Calculated properties

When I41/a SrMoO4(001) on Pca21 Bi2MoO6(100) is calculated with r2SCAN+rVV10, the work of separation is 1.01 J/m², the shortest distance across is 2.34 Å and the interface dipole is -0.113 eV.

When Fd-3m Ge(111) on R-3m RbLuO2(0001) is calculated with r2SCAN+rVV10, the work of separation is 0.517 J/m², the shortest distance across is 3.67 Å and the interface dipole is 3.92 eV.

When the Ge(111) (Fd-3m)/CaSb₂O₆(10-11) (P-31m) interface is calculated with r2SCAN+rVV10, the work of separation is 1.44 J/m², the shortest distance across is 1.80 Å and the interface dipole is -0.21 eV.

When the RbO(011) (Immm)/MoSe₂(0001) (P6₃/mmc) interface is calculated with r2SCAN+rVV10, the work of separation is 0.324 J/m², the shortest distance across is 3.39 Å and the interface dipole is -2.47 eV.

When the CdS(11-20) (P6₃mc)/MgCN₂(01-12) (R-3m) interface is calculated with r2SCAN+rVV10, the work of separation is 0.59 J/m², the shortest distance across is 2.43 Å and the interface dipole is 0.70 eV.

When the MoSe₂(0001) (P6₃/mmc)/Ba₃P₂O₈(0001) (R-3m) interface is calculated with r2SCAN+rVV10, the work of separation is 0.33 J/m², the shortest distance across is 3.61 Å and the interface dipole is 0.36 eV.

We ran r2SCAN+rVV10 on the C(0001) (P6₃/mmc)/AgI(110) (F-43m) interface (remark: this method failed a lab check: work of separation) and found that its work of separation is 0.184 J/m².

We ran r2SCAN+rVV10 on the AlSb(110) (F-43m)/CdZnTe₂(100) (P-4m2) [zincblende (110)] interface, lattice match 2 and found that its work of separation is 1.13 J/m², its shortest distance across is 2.62 Å and its interface dipole is 0.06 eV.